Calculated properties

Crystal, Space group, Method, Result, lab value
Mg4Cu2In5, P2/m, r²SCAN, resistivity–mean free path product along the worst axis 15.2 ×10⁻¹⁶ Ω m², -
Mg32Si15Bi, Im-3m, r2SCANh, density ρ 2.27 g/cm^3; energy above the convex hull of competing phases 11 meV atom⁻¹, -
MgZnO2, Pmmn, HSEsol, calculated band-gap energy 4.11 eV, "Mg0.5Zn0.5O (alloy): band gap = 4.5 eV (film, metastable solid solution)"
KY3Ag2Se6, C2/m, r2SCAN+rVV10, calculated smallest valence-to-conduction band separation at the same k-point 2.32 eV, -